Computed values

We ran r2SCAN on BaHfN2 (P4/nmm, #129) and found that its conventional cell volume is 143.4 Å³ and its number of formula units Z is 2. We ran r2SCAN on InP and found that its unit cell volume (8 atoms) is 206.1 Å³. We ran LDA on TiS2 (C2/m, #12) and found that its cell volume V is 212.5 Å³ and its number of formula units Z is 4. We ran r²SCAN+D3(BJ)+SOC on Ti3VC2As2 (P3m1, #156) and found that its unit-cell volume (8 atoms) is 101.1 Å³ and its volume per atom is 12.64 Å³. When Hf3S4 (Cmmm, #65) is calculated with r2SCAN, the cell volume V (14 atoms) is 264.7 Å³. We ran r²SCAN+rVV10 on CsYMo2O8 (P2/c, #13) and found that its volume of the unit cell is 377.0 Å³ and its number of atoms in the cell is 24. When AuSi4As2 (C2/m, #12) is calculated with PET-OMat-S (machine-learned potential), the volume of the conventional unit cell is 275.2 Å³ and the number of atoms in the cell is 14. When Cs6AuCl5 (C2/m) is calculated with r²SCAN+rVV10, the unit cell volume is 1010 Å³ and the number of atoms in the cell is 24.